DFT results

According to DFT-r2SCAN, Ga5PAs4 (space group Cm) has a unit-cell volume of 444.4 Å³, a number of formula units Z of 2 and a volume per atom of 22.22 Å³.
According to PBEsol+D3, rhombohedral AlAsInP (space group R3m) has a unit-cell volume (hexagonal axes) of 287.8 Å³ and a number of formula units Z of 3.
According to DFT-PBEsol, rhombohedral AlInN₂ (space group R3m) has a unit-cell volume (hexagonal axes) of 309.9 Å³ and a number of formula units Z of 6.
At the rev-vdW-DF2 level, monoclinic NiPS₃ (space group C2/m) shows a unit-cell volume (20 atoms) of 362.3 Å³.
According to DFT-HSE06, LiScSe2 (space group P3m1) has a unit-cell volume (Z = 1) of 89.63 Å³.
At the DFT-r2SCAN level, CeTh4O10 (space group R-3m) shows a unit-cell volume (hexagonal axes) of 648.5 Å³, a number of atoms in the cell of 45 and a volume per atom of 14.41 Å³.
At the MACE-MPA-0 (machine-learned potential) level, monoclinic AlHg₂Pd (space group Pm) shows a unit-cell volume (Z = 2) of 164.3 Å³ and a volume per atom of 20.54 Å³.
According to DFT-r2SCAN, tetragonal CaCo₄Ge₄La (space group P4/mmm) has a unit-cell volume (Z = 1) of 165.0 Å³.
According to DFT-r2SCAN, tetragonal Ga₃Zn (space group P4/mmm) has a unit-cell volume of 69.56 Å³ and a number of formula units Z of 1.
According to r2SCAN+rVV10, monoclinic BrClTe (space group P2₁/c) has a unit-cell volume of 362.4 Å³ and a number of formula units Z of 4.
According to DFT-r2SCAN, trigonal NTi₆ (space group P3̄1m) has a unit-cell volume of 107.7 Å³ and a number of formula units Z of 1.
According to DFT-r2SCAN, cubic Cu₂InMn (space group Fm3̄m) has a unit-cell volume (Z = 4) of 235.0 Å³.
At the DFT-PBE level, TeSe (space group P4/mmm) shows a unit-cell volume (2 atoms) of 55.19 Å³.
According to revPBE, rocksalt AgF (space group Fm3̄m) has a unit-cell volume of 135.1 Å³ and a number of atoms in the cell of 8.
According to DFT-PBEsol, monoclinic C₃In₂N₆ (space group C2/m) has a unit-cell volume of 253.1 Å³ and a number of formula units Z of 2.
According to r2SCAN+rVV10, cubic Co₄NbSc (space group F4̄3m) has a unit-cell volume of 300.5 Å³, a number of atoms in the cell of 24 and a volume per atom of 12.52 Å³.
According to PW91, Rh (space group Fm-3m) has a unit-cell volume of 56.44 Å³ and a number of atoms in the cell of 4.
At the DFT-r2SCAN level, orthorhombic ordered Sn₀.₅Si₀.₅O₂ (space group Cmmm) shows a unit-cell volume (12 atoms) of 118.2 Å³.
According to DFT-r2SCAN, cubic BeCaCl₆Cs₂ (space group Fm3̄m) has a unit-cell volume of 1048 Å³ and a number of atoms in the cell of 40.
According to PET-OMat-S (machine-learned potential), tetragonal CuKMoN₂ (space group P4̄m2) has a unit-cell volume (Z = 1) of 83.08 Å³.
At the DFT-PBEsol level, tetragonal NiSn₂ (space group I4/mcm) shows a unit-cell volume of 221.4 Å³ and a number of formula units Z of 4.
At the r2SCAN+D3(BJ) level, trigonal InS₃Sc (space group P3m1) shows a unit-cell volume (5 atoms) of 121.3 Å³ and a volume per atom of 24.25 Å³.
At the PET-OMat-S (machine-learned potential) level, orthorhombic Si₂Ti₃Zr (space group Fmm2) shows a unit-cell volume of 399.2 Å³ and a number of formula units Z of 4.
According to r2SCAN+rVV10, orthorhombic CdCsSe₃Sm (space group Cmcm) has a unit-cell volume (Z = 4) of 763.4 Å³.